First-principles data

We ran GGA-PBEsol on LaCuSnS3 (Ama2, No. 40) and found that its volume of the conventional unit cell (Z = 4) is 546.7 Å³.

When Na2Au (I4/mcm, No. 140) is calculated with r²SCAN, the volume of the unit cell (Z = 4) is 298.7 Å³.

When Ce3Ni2B2N3 (I4/mmm, No. 139) is calculated with GGA-PBEsol, the volume of the unit cell is 250.3 Å³ and the number of atoms in the cell is 20.

We ran PBE+D3 on InGa3Se4 (P3m1) and found that its volume of the conventional unit cell is 210.4 Å³ and its number of formula units Z is 1.

When MnPtCo6 (P4/mmm, No. 123) is calculated with GGA-PBEsol (remark: not the ground state), the volume of the unit cell is 89.14 Å³, the number of atoms in the cell is 8 and the volume per atom is 11.14 Å³.

We ran MACE-MPA-0 (machine-learned potential) on Ge2ZrTiO8 (P2, No. 3) and found that its unit cell volume (12 atoms) is 144.7 Å³.

When Mg4AgGa5 (P4/mmm, No. 123) is calculated with r²SCAN, the unit cell volume (10 atoms) is 180.1 Å³ and the volume per atom is 18.01 Å³.

When Ca6Zn2O (P21/c, No. 14) is calculated with r²SCAN, the unit cell volume is 493.6 Å³ and the number of formula units Z is 2.

When LaPtGe (I41md, No. 109) is calculated with r²SCAN+rVV10, the volume of the unit cell (Z = 4) is 273.4 Å³.

We ran r²SCAN on pyrochlore Tm2Ti2O7 and found that its unit cell volume is 998.8 Å³ and its number of atoms in the cell is 88.

We ran r²SCAN on ζ-Mn2N and found that its unit cell volume is 133.1 Å³ and its number of formula units Z is 4.

When Ag (C2/m, No. 12) is calculated with LDA, the unit cell volume is 32.62 Å³, the number of atoms in the cell is 2 and the volume per atom is 16.31 Å³.

We ran r²SCAN on ZrNb2C2 (R3m, No. 160) and found that its unit cell volume (hexagonal axes, Z = 3) is 206.4 Å³.

We ran optB88-vdW on Hf (Fm-3m) and found that its volume of the unit cell is 88.42 Å³ and its number of atoms in the cell is 4.

When Cs3Rb2AuSb2 (R-3m, No. 166) is calculated with rev-vdW-DF2, the volume of the conventional unit cell (hexagonal axes) is 1045 Å³ and the number of atoms in the cell is 24.

When MgSF (C2/m, No. 12) is calculated with vdW-DF-cx, the unit cell volume (Z = 4) is 206.7 Å³.

We ran r²SCAN on BaAg2Au9 (R-3m, No. 166) and found that its unit-cell volume (hexagonal axes, 36 atoms) is 738.7 Å³.

We ran r²SCAN on CaY2Rh9 (R-3m, No. 166) and found that its conventional cell volume (hexagonal axes, 36 atoms) is 617.4 Å³.

We ran HSE06 on Ca4ZnTe4S (Immm, No. 71) and found that its conventional cell volume is 584.2 Å³, its number of atoms in the cell is 20 and its volume per atom is 29.21 Å³.

When BaRh2P2 (I4/mmm, No. 139) is calculated with r²SCAN, the unit cell volume is 198.4 Å³ and the number of formula units Z is 2.

We ran LDA on ZrNbN2 (P-6m2, No. 187) and found that its volume of the conventional unit cell is 43.51 Å³ and its number of formula units Z is 1.

We ran r²SCAN on Ta2CuCo3Ni2 (Cmmm, No. 65) and found that its cell volume is 191.6 Å³ and its number of atoms in the cell is 16.

When KCrF3 (Pm-3m, No. 221) is calculated with GGA-PBEsol, the unit cell volume (5 atoms) is 70.10 Å³.

When NaFeVS3 (P21/m, No. 11) is calculated with r²SCAN, the cell volume V (12 atoms) is 235.2 Å³.